We ran r2SCAN meta-GGA on CaMnB4 [Pbam] and found that its magnetic moment is 0.00 μ_B/atom.
When ordered MnSe0.5Te0.5 [Cm] is calculated with GGA-PBEsol, the magnetic moment is 0.00 μ_B/atom.
We ran GGA-PBEsol on Hf2Ir2Co2InGa [I-4] and found that its magnetic moment is 0.24 μ_B/atom.
We ran r2SCAN meta-GGA on Mg2MnTiN4 [P2/m] and found that its magnetic moment is 0.00 μ_B/atom.
We ran r2SCAN meta-GGA on Sn(PO4)(OH)·H2O [P-1] and found that its magnetic moment is 0.00 μ_B/atom.
We ran r2SCAN meta-GGA on SrZn2AsP [P21/m] and found that its magnetic moment is 0.00 μ_B/atom.
We ran r2SCAN+U on Na2LiMoCl6 [R3] and found that its magnetic moment is 0.30 μ_B/atom.
We ran GGA-PBEsol on TiV [Cmmm] (on the lattice of TiNb) and found that its magnetic moment is 0.69 μ_B/atom.